DFT results

BaSr2Y2Cu2PtO10 (space group Cm, no. 8); r²SCAN+U; unit-cell volume (36 atoms) 495.7 Å³
NbMoO2 (space group Cmc2_1, no. 36); r2SCAN; volume of the conventional unit cell 2040 Å³; number of atoms in the cell 160
SrFe2As2 (space group I4/mmm, no. 139); r2SCAN; cell volume 199.9 Å³; number of formula units Z 2
Cu2HgPbS3Se (space group Cm, no. 8); PBEsol; conventional cell volume 359.6 Å³; number of atoms in the cell 16
LaLuGa2S6 (space group P4/mmm, no. 123); SevenNet-l3i5 (machine-learned potential); unit cell volume (Z = 1) 206.6 Å³
LiFeO(SO4) (space group P-1, no. 2); r2SCAN; volume of the unit cell (Z = 2) 174.1 Å³; volume per atom 10.88 Å³
CeHf2N4 (space group Cmcm, no. 63); r2SCAN; volume of the conventional unit cell 360.6 Å³; number of atoms in the cell 28; volume per atom 12.88 Å³
CsMnSb (space group P4/nmm, no. 129); PBE+U; volume of the conventional unit cell 220.0 Å³; number of formula units Z 2
ZrCuGe2 (space group P4/nmm); BLYP; unit cell volume (Z = 2) 143.0 Å³
HoFe3Si7 (space group R-3c, no. 167); PBE; volume of the unit cell (hexagonal axes, 66 atoms) 893.0 Å³
Ba2CN2Cl2 (space group C2/m, no. 12); N12; cell volume (14 atoms) 341.4 Å³
GaAlBAs3 (space group C222_1, no. 20); PET-MAD-S 1.6 (machine-learned potential); volume of the unit cell (24 atoms) 463.9 Å³